Calculated properties

GGA-PBEsol gives AuTe2I in Pmma a unit cell volume of 239.0 Å³ and a number of formula units Z of 2. LDA predicts that cubic intermetallic LaZn4Pd in F-43m, #216 has a unit cell volume of 393.9 Å³, a number of atoms in the cell of 24 and a volume per atom of 16.41 Å³. PET-OMat-S (machine-learned potential) gives tetragonal intermetallic AgInSn2 in P4/mmm, #123 a unit cell volume (Z = 1) of 99.65 Å³ and a volume per atom of 24.91 Å³. rev-vdW-DF2 gives tetragonal intermetallic YHfCu4 in P4/mmm, #123 a unit cell volume (Z = 1) of 96.79 Å³ and a volume per atom of 16.13 Å³. GGA-PBEsol gives monoclinic MgZn3S2Te2 in Pm, #6 a unit cell volume of 193.6 Å³, a number of formula units Z of 1 and a volume per atom of 24.20 Å³. r²SCAN+rVV10 predicts that tetragonal BaInSbF in P4/nmm, #129 has a unit cell volume of 213.6 Å³, a number of atoms in the cell of 8 and a volume per atom of 26.70 Å³. GGA-PBEsol predicts that tetragonal intermetallic CoIrCuAl in I-4m2, #119 has a unit cell volume (8 atoms) of 99.03 Å³ and a volume per atom of 12.38 Å³. GGA-PBEsol gives monoclinic BaSbCl in Cc, #9 a unit cell volume (12 atoms) of 432.0 Å³ and a volume per atom of 36.00 Å³. PET-OMat-S (machine-learned potential) gives hexagonal intermetallic WMo2Ru3 in P-6m2, #187 a unit cell volume (6 atoms) of 89.07 Å³ and a volume per atom of 14.85 Å³. rigid-ion Morse (force field) gives delafossite copper scandium oxide in R-3m, #166 a unit cell volume (hexagonal axes) of 152.7 Å³ and a number of atoms in the cell of 12. PET-OMat-S (machine-learned potential) gives orthorhombic intermetallic MgPdAu6 in Fmmm, #69 a unit cell volume of 558.8 Å³ and a number of atoms in the cell of 32. PET-OMAD-S (machine-learned potential) gives HfNbO4 in Pmmn a unit cell volume of 126.6 Å³ and a number of atoms in the cell of 12. r²SCAN gives tetragonal intermetallic YTaPt6 in P4/mmm, #123 a unit cell volume (Z = 1) of 131.2 Å³. GGA-PBE predicts that hexagonal hafnium nickel antimonide HfNi2Sb in P6_3/mmc, #194 has a unit cell volume (Z = 2) of 127.3 Å³ and a volume per atom of 15.91 Å³. PET-OMat-S (machine-learned potential) gives rhombohedral titanium tantalum niobium germanide TiTa3Nb2Ge3 in R3, #146 a unit cell volume (hexagonal axes) of 492.9 Å³, a number of formula units Z of 3 and a volume per atom of 18.26 Å³. MACE-MPA-0 (machine-learned potential) predicts that tetragonal iron cobalt gallium carbide FeCo2GaC in P4/mmm, #123 has a unit cell volume (Z = 1) of 52.94 Å³. r²SCAN gives rhombohedral scandium indium selenide ScInSe2 in R3m, #160 a unit cell volume (hexagonal axes, Z = 3) of 307.6 Å³. rigid-ion Morse (force field) predicts that rutile SnO2 in P42/mnm has a unit cell volume of 71.80 Å³, a number of atoms in the cell of 6 and a volume per atom of 11.97 Å³. HISS predicts that tetragonal intermetallic Mn4Pd3Pt in P4/mmm, #123 (remark: not the ground state) has a unit cell volume of 125.1 Å³ and a number of atoms in the cell of 8. CHGNet 0.3.0 (machine-learned potential) predicts that MgLaScO4 in I4mm has a unit cell volume (14 atoms) of 176.3 Å³ and a volume per atom of 12.60 Å³. CHGNet 0.3.0 (machine-learned potential) gives CrNiAs in P-62m a unit cell volume (Z = 3) of 121.2 Å³. r²SCAN predicts that tetragonal zirconium germanide Zr3Ge in P4_2/n, #86 has a unit cell volume (32 atoms) of 675.5 Å³. r²SCAN gives orthorhombic magnesium aluminum oxide Mg2Al2O5 in Cmcm, #63 a unit cell volume of 1346 Å³ and a number of atoms in the cell of 144. LDA gives cubic intermetallic Y2ZnAl in Fm-3m, #225 a unit cell volume (Z = 4) of 347.2 Å³. r²SCAN+rVV10 predicts that La6As5 in C2/m has a unit cell volume (22 atoms) of 693.0 Å³ and a volume per atom of 31.50 Å³. r²SCAN gives orthorhombic Zn5SnSe4Te2 in Pmm2, #25 a unit cell volume (12 atoms) of 267.3 Å³ and a volume per atom of 22.28 Å³. LDA gives TaAl5 in P-3m1 a unit cell volume (12 atoms) of 193.0 Å³. rVV10 gives tetragonal elemental chlorine in I4/mmm, #139 a unit cell volume of 46.37 Å³ and a number of atoms in the cell of 2. r²SCAN+rVV10 gives monoclinic potassium lithium protactinium sulfide K3LiPa2S6 in C2/m, #12 a unit cell volume of 625.7 Å³, a number of formula units Z of 2 and a volume per atom of 26.07 Å³. r²SCAN+rVV10 gives tetragonal LuBiO2Cl2 in P4mm, #99 a unit cell volume (6 atoms) of 102.1 Å³. r²SCAN gives tetragonal magnesium rhodium indium boride Mg2Rh4In2B in I4/mmm, #139 a unit cell volume of 271.8 Å³ and a number of atoms in the cell of 18. OFR2 predicts that tetragonal intermetallic MoNi2Al3 in P4/mmm, #123 has a unit cell volume (Z = 1) of 76.63 Å³ and a volume per atom of 12.77 Å³.